## Sr3GeO5 [I4/mcm]
DFT (r2SCAN) results
average partial charge on strontium by Bader partitioning: 1.60 e
average partial charge on germanium by Bader partitioning: 2.36 e
average partial charge on oxygen by Bader partitioning: -1.43 e

## antiperovskite PdMn3N [Pm-3m, No. 221]
DFT (r2SCAN) results
V_zz at the Mn nucleus: -6.99 ×10²¹ V/m²
manganese electric field gradient (EFG) asymmetry parameter: 0.00
magnitude of C_Q(Mn): 55.8 MHz
highest Mn NQR frequency: 16.7 MHz
V_zz at the N nucleus: -0.53 ×10²¹ V/m²
nitrogen electric field gradient (EFG) asymmetry parameter: 0.00

## Zn5CuHf6 [C2/m, No. 12]
mBEEF results
electronic DOS in a window of about ±0.4 eV centered on the Fermi energy: 0.684 states/eV per atom

## GaAl2Rh3Ir3Sc3 [Imm2, No. 44]
DFT (r2SCAN) results
density: 10.64 g/cm3
average distance from each atom to its closest neighbor: 2.674 Å
a-axis length: 4.383 Å
unit-cell parameter b: 13.15 Å
lattice constant c: 6.193 Å
average nearest-neighbor distance around Ga (CN = 8): 2.697 Å

## YbCs2Cl4 [I4/mmm, No. 139], (001) in-plane biaxial strain of -0.75%
hybrid DFT (HSE06) results
V/N: 36.7 A^3/atom

## CaBePO4F [P21/c, No. 14], temp. 300 K
DFT (r2SCAN) results
κ_lat: 3.9 W/(m·K)
lattice contribution to thermal conductivity in the isotopically pure limit: 3.9 W/(m·K)
phonon thermal conductivity κ_ph in grains of size 100 nm: 3.2 W/(m·K)
thermal diffusivity of the lattice: 1.6 mm²/s
isochoric volumetric heat capacity: 2.40 MJ/(m³ K)
anharmonic linewidth/frequency (heat-capacity-weighted, %): 1.5

## RhCoCsS3 [P21/m, No. 11]
DFT (r2SCAN) results
E above hull: 18 meV atom⁻¹
cohesive energy (E_coh): 4.07 eV/atom
density: 4.74 g/cm3

## ThCuCsTe3(010) [Cmcm, No. 63]
r2SCAN+rVV10 results
VBM depth below vacuum: 2.63 eV